First-principles data

Crystal & Space group & Theory & Result \\
\hline
anti-Ruddlesden-Popper Ca$_4$Sb$_2$O & - & r2SCAN+rVV10 & nearest neighbours (Ca–O) 2.33 Å; nearest neighbours (Ca–Sb) 3.17 Å \\
La$_4$CoInTe & Cmcm & DFT (r2SCAN) & nearest neighbours (La–Co) 2.50 Å; nearest neighbours (La–In) 3.25 Å; nearest neighbours (La–Te) 3.36 Å \\